With DFT-r2SCAN, we obtain for HoAu3 in Pmmn a volume of the unit cell of 155.9 Å³, a number of atoms in the cell of 8 and a volume per atom of 19.49 Å³.
With optB88-vdW, we obtain for orthorhombic Ti2N2ClBr in Pmm2, orthorhombic a volume of the unit cell of 105.7 Å³, a number of formula units Z of 1 and a volume per atom of 17.61 Å³.
Calculations on hexagonal intermetallic Ba2Mg6Sn3 in P-62m, hexagonal with DFT-PBEsol yield a volume of the unit cell of 317.4 Å³ and a number of formula units Z of 1.
With DFT-PBEsol, we obtain for trigonal intermetallic NbW2 in P-3m1, trigonal a volume of the unit cell (3 atoms) of 48.55 Å³.
With SevenNet-0 (machine-learned potential), we obtain for tetragonal lanthanum bismuth sulfide La4BiS7 in P-4m2, tetragonal a volume of the unit cell (12 atoms) of 295.0 Å³ and a volume per atom of 24.58 Å³.
With TPSS, we obtain for Ca4GeS5 in I4 a volume of the unit cell (Z = 2) of 455.0 Å³.
Calculations on monoclinic magnesium zinc cadmium telluride MgZnCd2Te4 in Pm, monoclinic with DFT-PBEsol yield a volume of the unit cell of 258.9 Å³ and a number of formula units Z of 1.
Calculations on tetragonal zirconium cobalt germanide ZrCo4Ge2 in P4_2/mnm, tetragonal with DFT-r2SCAN yield a volume of the unit cell of 187.7 Å³ and a number of atoms in the cell of 14.
With PET-OMat-S (machine-learned potential), we obtain for CoPtGe8 in C222 a volume of the unit cell of 349.1 Å³ and a number of atoms in the cell of 20.
Calculations on orthorhombic intermetallic WMo2 in Fmmm, orthorhombic with PET-MAD-S 1.6 (machine-learned potential) yield a volume of the unit cell (12 atoms) of 190.5 Å³.
With DFT-PBEsol, we obtain for ScAgTiSe4 in Imma a volume of the unit cell of 643.5 Å³ and a number of atoms in the cell of 28.
With DFT-PBEsol, we obtain for orthorhombic tantalum tungsten arsenide TaWAs2 in Pmn2_1, orthorhombic a volume of the unit cell (8 atoms) of 133.9 Å³.
Calculations on monoclinic lithium manganese chromium selenide Li3MnCr2Se6 in C2/m, monoclinic with DFT-r2SCAN yield a volume of the unit cell (Z = 2) of 448.6 Å³.
Calculations on α-cristobalite GeO2 in P4_12_12, tetragonal with DFT-PBEsol yield a volume of the unit cell (Z = 4) of 178.3 Å³ and a volume per atom of 14.86 Å³.
Calculations on rhombohedral vanadium chromium carbide V2Cr2C3 in R-3m, rhombohedral with DFT-r2SCAN yield a volume of the unit cell (hexagonal axes, Z = 3) of 200.3 Å³ and a volume per atom of 9.540 Å³.
Calculations on monoclinic titanium sulfide TiS3 in P2_1/m, monoclinic with HSE06+D3 yield a volume of the unit cell of 147.6 Å³ and a number of atoms in the cell of 8.
Calculations on Zn5Se4Te in R3m with DFT-PBEsol yield a volume of the unit cell (hexagonal axes, 30 atoms) of 704.4 Å³ and a volume per atom of 23.48 Å³.
With DFT-PBE, we obtain for LaSn in Fm-3m a volume of the unit cell of 284.5 Å³ and a number of formula units Z of 4.
Calculations on tetragonal copper cadmium tungsten oxide Cu2CdWO4 in I4mm, tetragonal with DFT-PBEsol yield a volume of the unit cell of 254.3 Å³ and a number of formula units Z of 2.
With DFT-r2SCAN, we obtain for orthorhombic vanadium germanide VGe2 in Fddd, orthorhombic a volume of the unit cell (Z = 8) of 351.6 Å³ and a volume per atom of 14.65 Å³.
Calculations on GeAs in P-3m1 with DFT-r2SCAN yield a volume of the unit cell (8 atoms) of 179.2 Å³.
With DFT-r2SCAN, we obtain for monoclinic intermetallic Ag2Zn2Ga7 in C2/c, monoclinic a volume of the unit cell (44 atoms) of 797.3 Å³.
With r2SCAN+rVV10, we obtain for rhombohedral actinium zinc telluride Ac2Zn2Te in R-3m, rhombohedral a volume of the unit cell (hexagonal axes) of 453.8 Å³, a number of atoms in the cell of 15 and a volume per atom of 30.25 Å³.
Calculations on rhombohedral Hg5S2Se3 in R3m, rhombohedral with BLYP+D3 yield a volume of the unit cell (hexagonal axes) of 822.5 Å³, a number of atoms in the cell of 30 and a volume per atom of 27.42 Å³.
With DFT-r2SCAN, we obtain for orthorhombic mercury niobium selenide Hg3Nb2Se4 in Imm2, orthorhombic a volume of the unit cell of 864.0 Å³, a number of formula units Z of 4 and a volume per atom of 24.00 Å³.
With DFT-PBEsol, we obtain for monoclinic cesium potassium oxide Cs3KO8 in C2, monoclinic a volume of the unit cell of 484.6 Å³ and a number of formula units Z of 2.
Calculations on tetragonal intermetallic Hf3Sn in I4/mmm, tetragonal with DFT-r2SCAN yield a volume of the unit cell (Z = 2) of 173.4 Å³.
Calculations on tetragonal intermetallic TaTi4W5 in P4/mmm, tetragonal with SevenNet-0 (machine-learned potential) yield a volume of the unit cell of 160.2 Å³ and a number of formula units Z of 1.
With HSEsol, we obtain for AlNi3Pt4 in I4/mmm a volume of the unit cell of 212.1 Å³ and a number of formula units Z of 2.
Calculations on orthorhombic intermetallic TaIrZn in Imm2, orthorhombic with DFT-r2SCAN yield a volume of the unit cell (6 atoms) of 90.63 Å³ and a volume per atom of 15.10 Å³.
Calculations on trigonal Mo3TiC2Sn2 in P3m1, trigonal with DFT-r2SCAN yield a volume of the unit cell of 118.1 Å³, a number of formula units Z of 1 and a volume per atom of 14.76 Å³.
Calculations on Zr4CN3 in Pmmm with DFT (LDA) yield a volume of the unit cell (Z = 1) of 93.78 Å³.